First-principles data

| formula | space group | functional | result |
|---|---|---|---|
| Ta2TiSi3C6 | P3m1 | HSE06 | volume of the conventional unit cell 144.0 Å³; number of formula units Z 1; volume per atom 12.00 Å³ |
| Sc4PtGa3 | Pmm2 | r²SCAN | unit cell volume (Z = 1) 154.5 Å³ |
| Sb2AsBi | I-42d | SevenNet-0 (machine-learned potential) | conventional cell volume (16 atoms) 444.2 Å³; volume per atom 27.76 Å³ |
| K2Au2ZrTe4 | P4_2/mcm | r2SCAN+rVV10 | volume of the conventional unit cell 578.5 Å³; number of formula units Z 2 |
| RbPdTe | P4/nmm | r2SCAN+rVV10 | unit-cell volume (Z = 2) 177.4 Å³ |
| SrHfNiAs2 | I-4m2 | r2SCAN+rVV10 | unit cell volume 213.4 Å³; number of atoms in the cell 10; volume per atom 21.34 Å³ |
| SrRuNiSi2 | I-4m2 | r²SCAN | unit-cell volume 174.8 Å³; number of formula units Z 2 |
| AcBiBr | Cmcm | vdW-DF3-opt2 | volume of the conventional unit cell 426.6 Å³; number of formula units Z 4; volume per atom 35.55 Å³ |